Calculated properties

## calcium fluoride (Fm-3m)
WC results
unit cell volume: 158.9 Å³
number of formula units Z: 4
volume per atom: 13.24 Å³

## Ga2Ag3Sr (C2/m)
r2SCAN results
unit cell volume (24 atoms): 513.5 Å³

## Sr2PtSe (R-3m)
r2SCAN results
unit cell volume (hexagonal axes, 12 atoms): 359.6 Å³

## MnCdAl2 (I4/mmm)
PBEsol results
unit cell volume: 122.7 Å³
number of atoms in the cell: 8

## zincblende gallium nitride (F-43m)
AM05 results
unit cell volume: 92.26 Å³
number of atoms in the cell: 8

## Pt8Sr3BaGe2Sb6 (Fmm2)
PBEsol results
unit cell volume (80 atoms): 1777 Å³

## GaAl2InN2Sb2 (Pm)
HSE06 results
unit cell volume (8 atoms): 156.3 Å³

## NbTa2Si6 (C222)
PBE results
unit cell volume (Z = 2): 264.2 Å³

## Ag6Ge2O7 (P2_1)
r2SCAN+D3(BJ) results
unit cell volume (Z = 4): 853.6 Å³

## TlHf2C MAX phase
PET-OMat-S (machine-learned potential) results
unit cell volume (Z = 2): 143.9 Å³

## VCa2O3 (C2/m)
HSE06 results
unit cell volume (12 atoms): 147.1 Å³

## TiZr2HfN4 (P4/mmm)
PET-OMat-S (machine-learned potential) results
unit cell volume: 91.86 Å³
number of atoms in the cell: 8
volume per atom: 11.48 Å³

## NbAl2SrO6 (R32)
SevenNet-0 (machine-learned potential) results
unit cell volume (hexagonal axes, 30 atoms): 315.1 Å³

## gallium antimonide
LDA results
unit cell volume: 222.3 Å³
number of formula units Z: 4

## CeRhSb (Pnma)
r2SCAN+rVV10 results
unit cell volume (Z = 4): 266.6 Å³

## NiCoPd2 (C2/m)
SevenNet-l3i5 (machine-learned potential) results
unit cell volume (Z = 2): 108.3 Å³

## strontium tetrafluoroborate (Fm-3m)
r2SCAN+rVV10 results
unit cell volume: 720.3 Å³
number of formula units Z: 4

## AuRb2I (R3m)
PBEsol results
unit cell volume (hexagonal axes): 534.9 Å³
number of formula units Z: 3

## SrScAgTe3 (P21/m)
PET-OMat-S (machine-learned potential) results
unit cell volume: 362.2 Å³
number of formula units Z: 2

## NbSnS2 (R-3m)
r2SCAN+rVV10 results
unit cell volume (hexagonal axes): 502.8 Å³
number of formula units Z: 6

## ScNbGa4 (F222)
PBEsol results
unit cell volume (Z = 4): 406.1 Å³

## InAl2N3 (P-3m1)
CHGNet 0.3.0 (machine-learned potential) results
unit cell volume: 60.38 Å³
number of atoms in the cell: 6
volume per atom: 10.06 Å³

## Cd3NdP3 (P6_3/mmc)
r2SCAN results
unit cell volume (Z = 2): 334.6 Å³

## Al7Ru (Cmmm)
BEEF-vdW results
unit cell volume: 244.7 Å³
number of atoms in the cell: 16

## nickel
PBE results
unit cell volume (4 atoms): 43.46 Å³

## Ga2SeS2 (Cm)
r2SCAN results
unit cell volume: 504.9 Å³
number of formula units Z: 4

## CuLiSb (P-6m2)
r2SCAN results
unit cell volume (Z = 3): 161.8 Å³

## NaMoS2 (F-43m)
r2SCAN results
unit cell volume: 1077 Å³
number of atoms in the cell: 64

## InAgLaSr (F-43m)
SevenNet-l3i5 (machine-learned potential) results
unit cell volume (16 atoms): 497.0 Å³

## TiWGe2 (P4mm)
PBEsol results
unit cell volume (Z = 1): 61.01 Å³
volume per atom: 15.25 Å³

## MoTiGeC (P3m1)
r2SCAN results
unit cell volume (Z = 1): 53.28 Å³
volume per atom: 13.32 Å³

## LuBiO3 (R3c)
r2SCAN results
unit cell volume (hexagonal axes): 457.5 Å³
number of atoms in the cell: 30